When Gd6TeO12 (space group R-3) is calculated with PBEsol, the atomic volume is 13.9 Å^3/atom.
We ran r²SCAN+U on Ca3LaMn2Ir2O12 (space group P1) and found that its total magnetic moment per atom is 0.25 Bohr magnetons per atom.
We ran r²SCAN+rVV10 on Ta2OTe4Br10 (space group P-1) and found that its elastic modulus c24 is 5.1 GPa, its elastic modulus c25 is 0.9 GPa, its elastic modulus c26 is 0.2 GPa, its elastic modulus c34 is 2.2 GPa, its elastic modulus c35 is 3.1 GPa and its elastic modulus c36 is 0.2 GPa.
When Ca3RhN3 (space group P6_3/m) is calculated with r2SCAN, the volume-normalised absorption cross-section of a small spherical particle in water over 400–700 nm is 6.0 μm²/μm³ and the volume-normalised absorption cross-section of a small spherical particle in water over 700–1350 nm is 5.6 μm²/μm³.
When SmMgPO (space group R-3m) is calculated with MACE-MPA-0 (machine-learned potential), the elastic stiffness c44 is 62.91 GPa, the VRH Poisson's ratio is 0.269, the polycrystalline longitudinal sound velocity is 5.759 km/s, the isotropic aggregate VS is 3.238 km/s and the θD from elastic constants is 406.3 K.
When an As vacancy (V_As) in Al8SbAs7 (space group F-43m) (at (x, y, z) = (0.5, 0.25, 0.25), Wyckoff 24g) is calculated with r²SCAN with HSE06 band edges, the transition level ε(+/0) measured from the VBM is 1.06 eV, the transition level ε(+/0) measured down from the CBM is 0.60 eV, the transition level ε(0/-) measured from the VBM is 1.06 eV and the transition level ε(0/-) measured down from the CBM is 0.59 eV.
When D022-TiGa3 (space group I4/mmm) is calculated with r2SCAN, the Ti 3d partial density of states at the Fermi level per eV per Ti atom is 0.88, the Ga 4s partial density of states at the Fermi level per eV per Ga atom is 0.017 and the Ga 4p partial density of states at the Fermi level per eV per Ga atom is 0.12.
When LaMoO4Br (space group Pc) is calculated with r2SCAN, the density-of-states mass of conduction electrons is 5.6 mₑ, the conduction band effective density of states Nc at 300 K is 3.3e+20 cm⁻³, the E_CB2 − E_CB1 is 0.02 eV, the effective mass of a hole (m*h) is 1.2 mₑ, the density of states effective mass of holes is 2.1 mₑ and the VB effective density of states at 300 K is 7.4e+19 cm⁻³.
We ran r²SCAN+rVV10 on the Cr(110)/baddeleyite-structured ZrO2(−111) interface (remark: this method failed a lab check: a work of adhesion's change between two substrates) and found that its work of separation is 2.08 J/m^2, its metal–substrate work of adhesion Wa (not exceeding 2σ_metal) is 2.08 J/m^2 and its Young contact angle θY is 110 degrees.
We ran optB88-vdW on In2SeI4 (space group I4/mmm) and found that its atomic volume is 41.6 Å^3/atom.
We ran r²SCAN+U+rVV10 on Tl3MnO6 (space group Ibca) and found that its theoretical energy band gap is 0.00 eV.
When Sr3Pm2UP6 (space group C2/m) is calculated with r²SCAN+rVV10, the density-of-states mass of conduction electrons is 8.3 mₑ, the conduction band effective density of states Nc at 300 K is 6e+20 cm⁻³, the E_CB2 − E_CB1 is 0.10 eV, the effective mass of a hole (m*h) is 1.2 mₑ, the density of states effective mass of holes is 3.3 mₑ and the VB effective density of states at 300 K is 1.5e+20 cm⁻³.
We ran r2SCAN on LaAg5S4 (space group C2/m) and found that its valence-band hole effective mass at an angle of 15° to a is 0.41 mₑ, its hole effective mass at 15° from the normal to the ab plane is 1.2 mₑ and its b-axis hole mass mh,b is 5.0 mₑ.
When C5H9LuN2O8 (space group C2221) is calculated with r²SCAN+rVV10, the EFG Vzz (N) is -4.96 ×10²¹ V/m², the asymmetry parameter of the electric field gradient at N is 0.50, the N NQCC (absolute value) is 2.45 MHz, the max. NQR freq. (N) is 2.14 MHz, the EFG Vzz (Lu) is 8.74 ×10²¹ V/m² and the asymmetry parameter of the electric field gradient at Lu is 0.93.
When TlMnVS3 (space group Cmcm) is calculated with r2SCAN, the size of the spin moment per manganese atom with spin-orbit interaction included is 3.65 Bohr magnetons and the size of the spin moment per vanadium atom with spin-orbit interaction included is 1.75 Bohr magnetons.
When Ba3Ca2Si2N6 (space group C2/c) is calculated with r2SCAN, the formation enthalpy is -1.23 eV per atom.
We ran r²SCAN+rVV10 with HSE06 band edges on a Bi vacancy (V_Bi) in SrCa2BiN (space group P4/mmm) (growth conditions giving the lowest defect formation energy) (remark: further charges may be stable) and found that its formation energy at the VBM for charge state +1 is 0.11 eV and its formation energy at the VBM for charge state 0 is 0.93 eV.
When CH3O3PPb (space group R-3) is calculated with r²SCAN+rVV10, the hull distance is 22 meV/atom, the atomization energy per atom is 4.55 eV per atom, the volumetric mass density is 3.97 g/cm3 and the ΔEf with SOC is -1.194 eV per atom.
When Zr3Ru3Ge2B (space group P-62m) is calculated with r2SCAN, the EFG Vzz (Zr) is 1.88 ×10²¹ V/m², the asymmetry parameter of the electric field gradient at Zr is 0.35, the Zr NQCC (absolute value) is 7.99 MHz, the max. NQR freq. (Zr) is 2.34 MHz, the EFG Vzz (Ru) is 5.24 ×10²¹ V/m² and the asymmetry parameter of the electric field gradient at Ru is 0.67.
We ran r2SCAN on iron thioaluminate (space group I-4) and found that its hull distance is 0.0 meV/atom, its atomization energy per atom is 4.43 eV per atom and its volumetric mass density is 2.67 g/cm3.
When a Sn-on-Bi substitution (Sn_Bi) in strontium bismuth niobate (space group Cmc2_1) (growth conditions giving the lowest defect formation energy) is calculated with r²SCAN with HSE06 band edges, the formation energy at the VBM for charge state +1 is -0.91 eV, the formation energy at the VBM for charge state 0 is 1.77 eV and the formation energy at the VBM for charge state -1 is 4.03 eV.
When RbK2LaCl6 (space group R3) is calculated with r²SCAN+rVV10, the theoretical min. direct gap is 5.36 eV.
When a Hf-on-Ta substitution (Hf_Ta) (site 2 of 4) in Ta4Nb4AsP7 (space group Cm) (1-in-8 replacement) is calculated with optB86b-vdW, the mean density of states in a window of roughly ±0.4 eV centred on EF is 0.340 states/eV per atom.
When H at an interstitial site (H_i) in AgCuCdSiS4 (space group I-4) (growth conditions giving the lowest defect formation energy) is calculated with r²SCAN with HSE06 band edges, the defect formation energy with EF halfway between the VBM and CBM is 1.65 eV.
When the Al(001)/Ta-terminated tungsten carbide-structured TaN(10−12) interface is calculated with r²SCAN+rVV10 (remark: this method failed its lab check), the work of separation is 3.08 J/m^2, the metal–substrate work of adhesion Wa (not exceeding 2σ_metal) is 2.39 J/m^2 and the Young contact angle θY is 0 degrees.
We ran r2SCAN on CaMg2Au2 (space group I4/mmm) and found that its EFG Vzz (Ca) is 1.70 ×10²¹ V/m², its asymmetry parameter of the electric field gradient at Ca is 0.00, its Ca NQCC (absolute value) is 1.67 MHz, its max. NQR freq. (Ca) is 0.358 MHz and its EFG Vzz (Mg) is 0.04 ×10²¹ V/m².
We ran PET-OMat-S (machine-learned potential) on ZrCoBi (space group F-43m) and found that its atomic volume is 20.1 Å^3/atom.
When LiCa2PuTe4 (space group P2/m) is calculated with r²SCAN+rVV10, the density-of-states mass of conduction electrons is 12 mₑ, the conduction band effective density of states Nc at 300 K is 1.1e+21 cm⁻³, the separation between the lowest conduction band and the next one of the same spin is 0.05 eV, the effective mass of a hole (m*h) is 0.52 mₑ, the density of states effective mass of holes is 0.56 mₑ and the VB effective density of states at 300 K is 1.1e+19 cm⁻³.
We ran PET-OMAD-S (machine-learned potential) on Mg8Ag6AlIn (space group I4/mmm) and found that its formation enthalpy is -0.19 eV per atom.
When electrons as charge carriers in Al7S10 (space group R32) is calculated with r²SCAN+SOC, the Seebeck coefficient (1e+18 cm⁻³ doping, 600 K) is -641 uV/K, the Seebeck coefficient (1e+19 cm⁻³ doping, 600 K) is -443 uV/K, the Seebeck coefficient (1e+20 cm⁻³ doping, 600 K) is -247 uV/K and the Seebeck coefficient (1e+21 cm⁻³ doping, 600 K) is -64 uV/K.
We ran r2SCAN on a (11-20)-oriented Co4Ga3Sn surface (space group R-3m) and found that its adsorption energy of OH calculated with the r²SCAN functional is -0.50 eV, its ΔE_Cl* (r2SCAN) is -1.12 eV and its r2SCAN adsorption energy of Cl relative to that of OH is -0.617 eV.
We ran r2SCAN on Li2In2GeS6 (space group Cc) and found that its maximum polar LO phonon wavenumber is 440 1/cm.